We ran r2SCAN on monoclinic lanthanum platinum arsenide (La2Pt6As) (space group C2/m, no. 12) and found that its density of states at the Fermi level with spin-orbit coupling is 0.40 per eV per atom. We ran r2SCAN on orthorhombic La2Ir3Sn5 intermetallic (space group Cmc2_1, no. 36) and found that its maximum ρλ over the transport axes is 58.0 ×10⁻¹⁶ Ω m². When monoclinic manganese palladium sulfide (Mn4PdS8) (space group C2/m, no. 12) is calculated with r2SCAN, the elastic stiffness C11 is 103 GPa, the elastic stiffness C12 is 33.6 GPa, the elastic stiffness C13 is 30.5 GPa, the elastic stiffness C22 is 126 GPa, the elastic stiffness C23 is 38.8 GPa and the elastic stiffness C33 is 74.6 GPa. When the point defect V_Cu^0 in orthorhombic Pd6AuCu2Sn3 intermetallic (space group Pmmm, no. 47) (24-atom cell, chemical potentials of the pure elements) is calculated with HSE06 (remark: doubtful: it includes the strain energy of another functional's geometry), the formation energy is 0.54 eV. When tetragonal Sc5CoRh4 intermetallic (space group P4/mmm, no. 123) is calculated with r2SCAN, the E_form is -0.92 eV atom⁻¹. When FeZn2 (space group Cmcm) is calculated with r2SCAN, the σ_abs/V for a small spherical nanoparticle in water at λ = 400–700 nm is 16 μm²/μm³ and the σ_abs/V for a small spherical nanoparticle in water at λ = 700–1350 nm is 5.3 μm²/μm³. We ran r2SCAN on Sc4Al3Sn (space group Pmm2) and found that its main component V_zz of the EFG tensor at Sn is -5.79 ×10²¹ V/m² and its η of the EFG at Sn is 0.44. When rhombohedral TiZn3Ga3 intermetallic (space group R-3m, no. 166) is calculated with r2SCAN, the electron occupation of the 3d subshell per titanium atom is 3.3, the band center ε_3d − E_F of occupied Ti states is -1.38 eV, the electron occupation of the 3d subshell per zinc atom is 10, the band center ε_3d − E_F of occupied Zn states is -7.39 eV, the electron occupation of the 4s subshell per gallium atom is 1.2 and the band center ε_4s − E_F of occupied Ga states is -6.49 eV.